Simulation summary

According to MACE-MPA-0+D3(BJ) (machine-learned potential), a sheet of Hf2N2ClBr in R3m (1 layer) has a cleaving energy of 0.29 J m⁻². At the PBE+D3(BJ) level, a sheet of PbF4 in I4/mmm (2 layers) shows a cleaving energy of 0.27 J m⁻². At the LDA level, a 2D slab of ordered SnS1.5Se0.5 in Pm (1 layer) (remark: doubtful: it includes the strain energy of another functional's geometry) shows a cleaving energy of 0.18 J m⁻². At the vdW-DF-cx level, a 2D slab of 2H graphite (C) (1 layer) shows a cleaving energy of 0.49 J m⁻². According to PET-OMat-S+D3(BJ) (machine-learned potential), a sheet of WSSe in P-3m1 (2 layers) has a cleaving energy of 0.59 J m⁻². At the r2SCAN+D4 level, a 2D slab of α-Sb2Te3 (2 layers) shows a cleaving energy of 0.26 J m⁻². According to PBE+D3(BJ), a 2D slab of VSnSe4 in P2/m (1 layer) has a cleaving energy of 0.48 J m⁻². At the rev-vdW-DF2 level, a 2D slab of NbSTe in R3m (4 layers) shows a cleaving energy of 0.45 J m⁻².